Calculated properties

intermetallic Zr3Zn2Al4 [C2/m] by r²SCAN → incompressibility 116 GPa
CaMgOS [P63mc] by MACE-MPA-0 (machine-learned potential) → incompressibility 65 GPa
intermetallic CaIrAl2 [Pnma] by r²SCAN → incompressibility 104 GPa
barium strontium iron oxide Ba2Sr2Fe4O11 [Cmmm] by r²SCAN+U → incompressibility 138 GPa
Zr2CTe [P63/mmc] by r²SCAN → incompressibility 142 GPa
Rb2CdCr2O8·2H2O [P-1] by r²SCAN → incompressibility 33 GPa
intermetallic LuTi2AlGa3 [Fmm2] by GGA-PBEsol → incompressibility 107 GPa
Sr6Sc2Al4O15 [C2] by r²SCAN → incompressibility 116 GPa
intermetallic PdAu [Pmma] by r²SCAN → incompressibility 167 GPa
calcium zinc antimonide Ca2ZnSb [Amm2] by r²SCAN+rVV10 → incompressibility 44 GPa
Sr2K2NiO2Se2 [I4/mmm] by r²SCAN (remark: doubtful) → incompressibility 53 GPa
strontium lanthanum platinum oxide SrLa2PtO5 [P4/mbm] by r²SCAN → incompressibility 120 GPa
lithium tantalum telluride LiTaTe2 [P63/mmc] by PET-MAD-S 1.6 (machine-learned potential) → incompressibility 53 GPa
copper gold tin telluride CuAu2SnTe4 [I-42m] by r²SCAN+rVV10 → incompressibility 59 GPa
copper germanide Cu5Ge2 [R-3m] by r²SCAN → incompressibility 125 GPa
calcium cobalt titanium oxide Ca24Co5TiO36 [P-3] by r²SCAN+U → incompressibility 124 GPa